Simulation summary

Compound & Symmetry & Method & Atomic volume [Å3/atom] \\
\hline
Ba10TiRu4O20 & Fmm2 & r2SCAN & 15.3 \\
Ti4Cu3 & I4/mmm & EAM (force field) & 15.2 \\
Al3MoO6 & R-3 & r2SCAN & 9.1 \\
Y3ScO & Pm-3m & PBEsol & 22.1 \\